Computed values

compound	symmetry	functional	remark	result
intermetallic La2Pt4Zn3Sn	P-4m2	r2SCAN	elastically unstable	11 component of the elastic stiffness tensor in Voigt notation 121 GPa; 12 component of the elastic stiffness tensor in Voigt notation 91.0 GPa; 13 component of the elastic stiffness tensor in Voigt notation 120 GPa; 33 component of the elastic stiffness tensor in Voigt notation 152 GPa; 44 component of the elastic stiffness tensor in Voigt notation 25.7 GPa; 66 component of the elastic stiffness tensor in Voigt notation -7.6 GPa
intermetallic TiAuZn4	P6/mmm	r2SCAN	-	11 component of the elastic stiffness tensor in Voigt notation 213 GPa; 12 component of the elastic stiffness tensor in Voigt notation 89.1 GPa; 13 component of the elastic stiffness tensor in Voigt notation 65.7 GPa; 33 component of the elastic stiffness tensor in Voigt notation 196 GPa; 44 component of the elastic stiffness tensor in Voigt notation 29.6 GPa
barium copper chromium oxide (BaCuCr2O8)	P-1	r2SCAN	-	24 component of the elastic stiffness tensor in Voigt notation 2.1 GPa; 25 component of the elastic stiffness tensor in Voigt notation -2.3 GPa; 26 component of the elastic stiffness tensor in Voigt notation 2.1 GPa; 34 component of the elastic stiffness tensor in Voigt notation -11.0 GPa; 35 component of the elastic stiffness tensor in Voigt notation -6.3 GPa; 36 component of the elastic stiffness tensor in Voigt notation 1.7 GPa
intermetallic BaCuInSn2	Imm2	r2SCAN	-	11 component of the elastic stiffness tensor in Voigt notation 79.1 GPa; 12 component of the elastic stiffness tensor in Voigt notation 35.7 GPa; 13 component of the elastic stiffness tensor in Voigt notation 39.4 GPa; 22 component of the elastic stiffness tensor in Voigt notation 80.3 GPa; 23 component of the elastic stiffness tensor in Voigt notation 38.5 GPa; 33 component of the elastic stiffness tensor in Voigt notation 78.6 GPa
C9H16N3O2P	P21	r2SCAN+rVV10	-	44 component of the elastic stiffness tensor in Voigt notation 8.0 GPa; 55 component of the elastic stiffness tensor in Voigt notation 5.6 GPa; 66 component of the elastic stiffness tensor in Voigt notation 9.6 GPa; 15 component of the elastic stiffness tensor in Voigt notation -1.7 GPa; 25 component of the elastic stiffness tensor in Voigt notation 0.2 GPa; 35 component of the elastic stiffness tensor in Voigt notation 2.8 GPa
KLaSe4Si	P21	r2SCAN+rVV10	-	46 component of the elastic stiffness tensor in Voigt notation -0.6 GPa
Sr5Ca5Mg2	C2/m	r2SCAN	-	11 component of the elastic stiffness tensor in Voigt notation 22.0 GPa; 12 component of the elastic stiffness tensor in Voigt notation 7.2 GPa; 13 component of the elastic stiffness tensor in Voigt notation 15.5 GPa; 22 component of the elastic stiffness tensor in Voigt notation 27.9 GPa; 23 component of the elastic stiffness tensor in Voigt notation 14.2 GPa; 33 component of the elastic stiffness tensor in Voigt notation 19.3 GPa
intermetallic NiPd4In	C2/m	r2SCAN	-	44 component of the elastic stiffness tensor in Voigt notation 41.5 GPa; 55 component of the elastic stiffness tensor in Voigt notation 43.7 GPa; 66 component of the elastic stiffness tensor in Voigt notation 53.7 GPa; 15 component of the elastic stiffness tensor in Voigt notation 21.5 GPa; 25 component of the elastic stiffness tensor in Voigt notation -30.0 GPa; 35 component of the elastic stiffness tensor in Voigt notation -2.7 GPa